First-principles data

Crystal; Symmetry; Method; Result
Ba2SeTe; #123; r²SCAN; unit cell volume (4 atoms) 162.2 Å³
HgInPS; #160; TM; unit cell volume (hexagonal axes, 12 atoms) 307.3 Å³
Au3Ag2; P4/m; EAM (force field); "conventional cell volume 167.7 Å³; number of atoms in the cell 10"
CuIn2AsSe2; #119; r²SCAN; volume of the unit cell (12 atoms) 310.7 Å³
gallium selenide GaSe; #225; MS-B86bl; "unit-cell volume 168.1 Å³; number of atoms in the cell 8"
rhenium molybdenum tungsten oxide ReMoWO9; #156; LDA; "unit-cell volume 156.5 Å³; number of atoms in the cell 12"
Ti-V-Sn compound Ti2VSn; #40; r²SCAN; "unit-cell volume 270.5 Å³; number of atoms in the cell 16"
uranium osmium silicide U4Os7Si6; #229; r²SCAN; cell volume (Z = 2) 556.2 Å³
aluminum tantalum nitride Al3Ta3N8; #174; SevenNet-l3i5 (machine-learned potential); "unit cell volume (14 atoms) 199.0 Å³; volume per atom 14.21 Å³"
kesterite CuZn2InS4; -; r²SCAN; "cell volume (16 atoms) 325.4 Å³; volume per atom 20.34 Å³"
C6Cl3F3; #15; rev-vdW-DF2; "volume of the unit cell 742.4 Å³; number of formula units Z 4"
CuAu5In2; Pmm2; PBEsol; "cell volume (Z = 1) 138.3 Å³; volume per atom 17.29 Å³"
titanium nitride Ti9N; #164; r²SCAN; "unit cell volume 158.8 Å³; number of atoms in the cell 10"
Nb3VO8; C2/m; PBEsol; unit-cell volume (24 atoms) 309.6 Å³
Ti-Ag compound TiAg; #221; rev-vdW-DF2; "volume of the unit cell 34.46 Å³; number of formula units Z 1"
zinc hafnium nitride ZnHfN2; #156; r²SCAN; unit cell volume (4 atoms) 48.20 Å³